First-principles data

According to r2SCAN+rVV10, amorphous Al2O3-doped SiO2 (4.2 mol% Al2O3) (remark: a learned potential made the glass) has a density (d) of 2.214 g/cm3, a Young's modulus (Y) of 72.164 GPa, a mean number of nearest neighbours around a cation of 4.005, an average bond distance of 1.629 Å and a formation energy relative to the pure elements of -2.979 eV per atom.
According to HSE06 + spin-orbit coupling, CB electrons in NaZn(CO3)(OH) in Pc has a (S²σ/τ)_max at room temperature of 3.0 ×10¹⁰ W/(m K² s), a (S²σ/τ)_max at T = 600 K of 8.4 ×10¹⁰ W/(m K² s) and a (S²σ/τ)_max at T = 900 K of 16 ×10¹⁰ W/(m K² s).
At the DFT (LDA) level, Zn2Cd2S3Se in R3m shows a formation enthalpy of -0.70 eV per atom.
At the r2SCAN+rVV10 level, K2Sc2SnS6 in C2/m (at 600 K) shows an ω at 50% κph accumulation of 51 cm⁻¹ and an ω at 90% κph accumulation of 222 cm⁻¹.